DFT results

At the r2SCAN meta-GGA level, orthorhombic CuAsSe (space group No. 60) shows an energy above the hull (EAH) of 0.0 meV per atom, an E_coh of 3.27 eV per atom and a ρ of 5.62 g/cc. When it is measured, the density is 5.5 g/cm³ (single crystal, measured density).

According to r2SCAN+rVV10, triclinic Rb10MnGa3Al6O20(OH)4 (space group No. 1) has a ΔE_f of -2.3 eV per atom.

According to r2SCAN+rVV10 shifted to the HSE06 gap, triclinic C7H9N3O2 (space group No. 2) has a direct absorption edge (α = 10 μm⁻¹) of 3.85 eV, a direct optical absorption coefficient α at λ = 589 nm of 0.00 per μm and a theoretical maximum power conversion efficiency of a 0.5 μm thick solar cell from direct absorption of 0.6 %.

At the r2SCAN + SOC level, tetragonal Zr2NiRuSb2 (space group No. 122) (remark: The undoped crystal's own electrons and holes change the coefficient by 10 μV/K or more up to 10¹⁸ per cm³ at 600 K and up to 10¹⁹ at 900 K, and the second set's often at heavier doping and lower temperature too. Those values, of which some even have their sign reversed, hang on the gap, and on giving electrons and holes the same relaxation time. HSE06 gives these bands a gap of 0.83 eV) shows a thermopower of the undoped material at 300 K assuming DOS-proportional scattering of 476 μV/K and a thermopower of the undoped material at 900 K assuming DOS-proportional scattering of -173 μV/K.

At the r2SCAN meta-GGA level, cubic ScNiZn3 (space group No. 221) shows a modulus of rigidity of 55.8 GPa, a Young's modulus of 143 GPa, a ν of 0.28, a ρ of 6.71 g/cc, a modulus of hydrostatic compression of 109 GPa and an elastic anisotropy (universal index) of 0.91.

At the r2SCAN meta-GGA level, tetragonal Ca2Mg2GeSi (space group No. 99) shows a bulk modulus K of 51 GPa.

According to r2SCAN meta-GGA, trigonal CaZn2As2 (space group No. 164) has a C11 of 138 GPa, a C12 of 36.5 GPa, a C13 of 31.2 GPa, a C33 of 116 GPa, a C44 of 31.5 GPa and a C14 of 4.7 GPa.

At the the Boltzmann equation for a metal (r2SCAN, scaled by Ziman's formula, with PBEsol's spin-orbit correction) level, tetragonal TaMo2 (space group No. 139) shows an electrical resistivity due to phonon scattering at 77 K in the Ziman approximation, using r2SCAN with any correction for spin-orbit interaction of 0.52 uOhm cm.

At the r2SCAN+rVV10 level, RbLi(NH2)2 (space group Pnma) shows a hole eff. mass (b direction) of 1.2 m_0, a m_h* (∥ c) of 12 m_0 and an effective mass of holes in the a direction of 24 m_0.

At the r2SCAN+rVV10 level, Sn2O2I (space group I4/mmm) shows a calculated E_gap of 0.0 eV.

At the r2SCAN+rVV10 level, triclinic PbAu7TcSb7F48 (space group No. 2) (remark: with spin-orbit coupling) shows an E_hull (compound itself excluded from the hull) of 87 meV per atom.

At the r2SCAN+rVV10 with HSE06 band edges level, carbon incorporated on the antimony sublattice (C_Sb) in cubic Al4Sb3As (space group No. 215) (optimal growth conditions for forming the defect) shows an E_form at the VBM (q = 0) of 2.00 eV and an E_form at the VBM (q = -1) of 2.06 eV.

According to r2SCAN+rVV10, tetragonal Cs2RuBr2Cl4 (space group No. 139) has an effective mass of electrons in the (001) plane of 24 m_0 and a m_e* along c of 14 m_0.

According to HSE06 hybrid DFT, monoclinic Al3BNP3 (space group No. 8) has a lowest zone-center optical phonon frequency (negative if imaginary) of 116.2 1/cm.

According to r2SCAN meta-GGA, a zinc divacancy (V_Zn–V_Zn) in zincite (zinc oxide) has a metastable E(2−/3−) - E_VBM of 0.90 eV.

According to HSE06 hybrid DFT, a (111) slab of orthorhombic CaRuO4 (space group No. 60) (outermost layer a half layer of O, subsurface O, a half layer of O and 2 O, from the bulk band edges) has a surface ionisation energy of 7.3 eV.

According to r2SCAN meta-GGA, CdZnS2 (space group Pna21) has an average net Bader charge per Cd atom of 0.94 e, an average net Bader charge per Zn atom of 0.97 e and an average net Bader charge per S atom of -0.96 e.

According to LAK, tetragonal La3InO (space group No. 123) (remark: doubtful: it relaxed to a cell whose proportions differ from the given one's by over 8%) has a volume per atom of 28 Å³ per atom.

At the DFT (PBEsol) level, cubic Fe15Ni (space group No. 221) shows an electron-phonon mass enhancement parameter λ of minority-spin carriers of 0.36 and a transport e-ph coupling strength of minority-spin electrons of 0.43.

At the r2SCAN+rVV10 level, monoclinic C12H8Br2N2O2Os (space group No. 7) shows a ΔE_f of -0.2 eV per atom.

At the r2SCAN meta-GGA level, monoclinic Y2Co2Si2C (space group No. 12) shows a volume per atom of 15 Å³ per atom.

At the rev-vdW-DF2 level, monoclinic Zr3TiS2Se6 (space group No. 12) shows a ΔE_f of -1.4 eV per atom.

According to r2SCAN meta-GGA, monoclinic Sc4Ge2O4Te (space group No. 15) has a ρ of 4.83 g/cc, an E_hull (compound itself excluded from the hull) of 58 meV per atom, an E_coh of 6.02 eV per atom and a DOS at E_F of 0.11 per eV per atom.

At the r2SCAN meta-GGA level, orthorhombic Y6Cu5Ga (space group No. 65) shows a calculated E_gap of 0.0 eV.